Q: What does vdW-DF-C09 give for orthorhombic BaAg2SiS3Se (Cmm2, orthorhombic) (remark: doubtful: it includes the strain energy of another functional's geometry)?
A: The E − E(Cm ordering) is 1.781 meV per atom.